Ga2GeO5 (I41/amd), temperature: 300 / HSE06 / phonon thermal conductivity along c at 300 K from Boltzmann transport calculations with the HSE06 hybrid functional 2.09 W/(m·K)
ZnSiN2 (I-42d), temperature: 300 / HSE06 / phonon thermal conductivity along c at 300 K from Boltzmann transport calculations with the HSE06 hybrid functional 56.89 W/(m·K)
SrAlGeF (P3m1), temperature: 300, grain: 20 / HSE06 / phonon thermal conductivity along c at 300 K from Boltzmann transport calculations with the HSE06 hybrid functional 3.41 W/(m·K)